Sn2Pb3S4Se [Cm]
functional: MACE-MPA-0 (machine-learned potential)
volume of the unit cell: 538.7 Å³
number of atoms in the cell: 20

FeNb6P2 [P-62m]
functional: DFT-r2SCAN
volume of the unit cell (9 atoms): 142.5 Å³

Sc3BiS2Te4 [R3m]
functional: r2SCAN+D3(BJ)
volume of the unit cell (hexagonal axes): 845.0 Å³
number of formula units Z: 3

ε1-Cu3Ge [Pmmn]
functional: DFT-PBE
volume of the unit cell (8 atoms): 103.6 Å³

wurtzite AlP [P63mc]
functional: DFT-r2SCAN
volume of the unit cell (4 atoms): 82.12 Å³
volume per atom: 20.53 Å³

SnMg2GeO6 [C2/m]
functional: DFT-PBEsol
volume of the unit cell (20 atoms): 201.1 Å³

BiZn [Pbca]
functional: MACE-MPA-0 (machine-learned potential)
volume of the unit cell (Z = 8): 445.8 Å³

K2ZnZr2F12·6H2O [P21/c]
functional: DFT-r2SCAN
volume of the unit cell (70 atoms): 773.5 Å³